r2SCAN meta-GGA predicts that tetragonal Al$_{4}$NiCo$_{2}$ (P4/mmm, tetragonal) has a unit cell volume of 90.51 Å³ and a number of formula units Z of 1.